A neutral O monovacancy in Al₂Ti₆O [Fm3̄m] (36-atom supercell) was studied in DFT (PBEsol), where its computed ε(lowest unoccupied) − ε(highest occupied) equals 0.000 eV.
Within r2SCAN+rVV10, Bi(AsF6)F2 [P21/m] (remark: has imaginary modes) is found to have a maximum imaginary frequency in the phonon spectrum (given as negative) of -55 cm^-1, a frequency of the highest phonon mode of 774 cm^-1 and a highest Γ-point LO phonon wavenumber of 774 cm^-1.
Ga₂Co₄FeMn [R3m] (biaxial ε_∥ = +1.2%, (112̄0) plane) was studied in DFT (PBEsol), where its (112̄0) out-of-plane strain equals -0.823 %.
Ni₄NaH₈ [C2/m] was studied in r2SCAN meta-GGA, where its formation energy equals -0.09 eV per atom.
La2PtZn3Ga4 [P-4m2] was studied in r2SCAN meta-GGA, where its closest Zn–Ga contact distance equals 2.50 Å, its closest Pt–Ga contact distance equals 2.54 Å and its closest La–Ga contact distance equals 3.30 Å.
(ZnO)₀.₆₀₂(GeO₂)₀.₂₃₇(Ga₂O₃)₀.₀₇₅(ZrO₂)₀.₀₈₆ glass was studied in r2SCAN with HSE06's shift (remark: a learned potential made the glass), where its refractive index at a wavelength of 633 nm equals 1.926.
BAl6Sb3As4 [C2/m] was studied in DFT (PBEsol), where its lowest zone-centre optic mode frequency (negative when imaginary) equals -252.1 cm^-1.
Within rev-vdW-DF2, TiSnS₃Te [P3m1] is found to have a formation energy of -0.78 eV per atom.
Within r2SCAN meta-GGA, SrKSb [F4̄3m] is found to have a lowest zone-centre optic mode frequency (negative when imaginary) of 106.2 cm^-1, a κ_l,avg (300 K) of 3.345 W/(m K) and an isotopically pure lattice thermal conductivity κ_pure at room temperature, averaged over x, y and z of 3.363 W/(m K).
Ag2HgSiS4 [Pmn21] was studied in r2SCAN meta-GGA, where its electronic dielectric constant equals 6.65, its ε_ionic equals 6.45, its refractive index equals 2.58, its double refraction equals 0.125, its normal-incidence reflectivity from ε_∞ equals 0.195 and its clamped-ion polarisability equals 27.9 Å³ per formula unit.
TiCu₄Te₄ [I4̄2m] was studied in DFT (PBEsol), where its VRH shear modulus G equals 29.06 GPa, its Young's modulus (Voigt–Reuss–Hill average) equals 75.68 GPa, its elastic modulus C11 equals 89.67 GPa, its elastic modulus C12 equals 47.32 GPa and its elastic modulus C13 equals 50.40 GPa.
NiPa₂C₂ [I4/mmm] was studied in r2SCAN meta-GGA, where its CIELAB lightness L* equals 75, its a* (CIELAB colour) equals -1, its b* (CIELAB color) equals 1 and its C*_ab equals 1.